[r2SCAN+rVV10] TlI (F-43m): unit cell volume (Z = 4) = 475.5 Å³
[DFT-PBEsol] Ta8Ge3C (P422): unit cell volume (12 atoms) = 186.9 Å³
[r2SCAN+U] MgFe2PaO6 (R3, rhombohedral): unit cell volume (hexagonal axes) = 350.4 Å³, number of atoms in the cell = 30
[SG4] Mg2La3In (Cmmm, orthorhombic): unit cell volume = 357.7 Å³, number of atoms in the cell = 12